Calculated properties

Formula	Space group	Method	Result
HfZr2Rh5	Pbam	r2SCAN meta-GGA	mean Hf Bader volume 12.4 Å³; mean Zr Bader volume 12.5 Å³; mean Rh Bader volume 18.6 Å³
NiRh2Ir	Pmmm	r2SCAN meta-GGA	mean Ni Bader volume 10.4 Å³; mean Rh Bader volume 13.6 Å³; mean Ir Bader volume 15.0 Å³
KZnInSe3	P21/m	r²SCAN+rVV10	mean K Bader volume 21.5 Å³; mean Zn Bader volume 13.6 Å³; mean In Bader volume 17.0 Å³; mean Se Bader volume 35.0 Å³
La2AuAs2O	C2/m	r2SCAN meta-GGA	mean La Bader volume 20.8 Å³; mean Au Bader volume 25.8 Å³; mean As Bader volume 26.5 Å³; mean O Bader volume 14.3 Å³
CuAu2Te4	C2/m	r2SCAN meta-GGA	mean Cu Bader volume 12.5 Å³; mean Au Bader volume 22.4 Å³; mean Te Bader volume 28.4 Å³
RbTb2Ag3Te5	Cmcm	r²SCAN+rVV10	mean Rb Bader volume 28.3 Å³; mean Ag Bader volume 22.6 Å³; mean Tb Bader volume 18.2 Å³; mean Te Bader volume 39.8 Å³
La2PdAgZn4	Amm2	r2SCAN meta-GGA	mean La Bader volume 22.4 Å³; mean Pd Bader volume 22.6 Å³; mean Ag Bader volume 22.0 Å³; mean Zn Bader volume 18.1 Å³
Ca2MgCu2	Immm	r2SCAN meta-GGA	mean Ca Bader volume 15.8 Å³; mean Mg Bader volume 15.7 Å³; mean Cu Bader volume 33.6 Å³
RbMg(CO3)2	C2/c	r2SCAN meta-GGA	mean Rb Bader volume 25.4 Å³; mean Mg Bader volume 4.7 Å³; mean C Bader volume 3.1 Å³; mean O Bader volume 16.1 Å³
Ca8NiPd2	Cm	r2SCAN meta-GGA	mean Ca Bader volume 21.4 Å³; mean Ni Bader volume 52.6 Å³; mean Pd Bader volume 56.8 Å³
EuCo2Si2	I4/mmm	r2SCAN meta-GGA	mean Eu Bader volume 17.2 Å³; mean Co Bader volume 13.9 Å³; mean Si Bader volume 15.7 Å³
Ba3MgPt2O9	P-3m1	r2SCAN meta-GGA	mean Ba Bader volume 20.9 Å³; mean Mg Bader volume 4.6 Å³; mean Pt Bader volume 11.4 Å³; mean O Bader volume 12.1 Å³
Au2ZnSn2	P21/m	r2SCAN meta-GGA	mean Au Bader volume 23.3 Å³; mean Zn Bader volume 13.9 Å³; mean Sn Bader volume 22.3 Å³
BaMg4Sn8	I4/mmm	r2SCAN meta-GGA	mean Ba Bader volume 29.1 Å³; mean Mg Bader volume 8.3 Å³; mean Sn Bader volume 35.6 Å³
Sr3Pd8Au	R-3m	r2SCAN meta-GGA	mean Sr Bader volume 17.8 Å³; mean Pd Bader volume 19.9 Å³; mean Au Bader volume 23.0 Å³
Sr5Ag5Zn2	C2/m	r2SCAN meta-GGA	mean Sr Bader volume 22.1 Å³; mean Ag Bader volume 37.0 Å³; mean Zn Bader volume 25.0 Å³
ScFe6Si6	P6/mmm	r2SCAN meta-GGA	mean Sc Bader volume 10.1 Å³; mean Fe Bader volume 11.1 Å³; mean Si Bader volume 14.3 Å³
YCu4Au8	I4/mmm	r2SCAN meta-GGA	mean Y Bader volume 14.9 Å³; mean Cu Bader volume 11.2 Å³; mean Au Bader volume 19.6 Å³
ScZrRuPd	F-43m	r2SCAN meta-GGA	mean Sc Bader volume 10.3 Å³; mean Zr Bader volume 13.8 Å³; mean Ru Bader volume 24.0 Å³; mean Pd Bader volume 21.8 Å³
Zr6ZnIn	Pm-3	r2SCAN meta-GGA	mean Zr Bader volume 20.0 Å³; mean Zn Bader volume 24.2 Å³; mean In Bader volume 28.5 Å³
Cs2AgBr3Cl	Amm2	r²SCAN+rVV10	mean Cs Bader volume 37.8 Å³; mean Ag Bader volume 25.0 Å³; mean Br Bader volume 40.5 Å³; mean Cl Bader volume 33.8 Å³
RbLu2CuSe3S	Cmcm	r2SCAN meta-GGA	mean Rb Bader volume 25.2 Å³; mean Lu Bader volume 14.7 Å³; mean Cu Bader volume 13.8 Å³; mean Se Bader volume 33.4 Å³; mean S Bader volume 27.4 Å³
Ba3Pd2Ag7	R-3m	r2SCAN meta-GGA	mean Ba Bader volume 26.5 Å³; mean Pd Bader volume 20.9 Å³; mean Ag Bader volume 22.7 Å³
MgNi2	P63/mmc	r2SCAN meta-GGA	mean Mg Bader volume 5.6 Å³; mean Ni Bader volume 16.4 Å³
Ti3InC2	P63/mmc	r2SCAN meta-GGA	mean Ti Bader volume 9.3 Å³; mean In Bader volume 25.7 Å³; mean C Bader volume 13.3 Å³
V3Ru3Rh2	Pmmm	r2SCAN meta-GGA	mean V Bader volume 9.6 Å³; mean Ru Bader volume 15.6 Å³; mean Rh Bader volume 16.3 Å³
La2Ag3Sn2	C2/m	r2SCAN meta-GGA	mean La Bader volume 24.4 Å³; mean Ag Bader volume 23.2 Å³; mean Sn Bader volume 29.7 Å³
Li4PbGeO6	C2	r2SCAN meta-GGA	mean Li Bader volume 3.1 Å³; mean Pb Bader volume 13.3 Å³; mean Ge Bader volume 6.2 Å³; mean O Bader volume 14.2 Å³
BiInS3	Ama2	r²SCAN+rVV10	mean Bi Bader volume 21.6 Å³; mean In Bader volume 16.7 Å³; mean S Bader volume 29.1 Å³
Y3Rh2Ge3	Cmcm	r2SCAN meta-GGA	mean Y Bader volume 15.7 Å³; mean Rh Bader volume 22.9 Å³; mean Ge Bader volume 22.5 Å³
Gd5Ga3	P4/ncc	r2SCAN meta-GGA	mean Gd Bader volume 23.2 Å³; mean Ga Bader volume 31.8 Å³
MgMn2(PO4)2F2	P1	r²SCAN+U	mean Mg Bader volume 5.2 Å³; mean Mn Bader volume 7.8 Å³; mean P Bader volume 2.8 Å³; mean O Bader volume 15.2 Å³; mean F Bader volume 13.7 Å³